First-principles data

## CuCoCr4S8 in F-43m
r²SCAN results
net magnetization: 0.59 μB/atom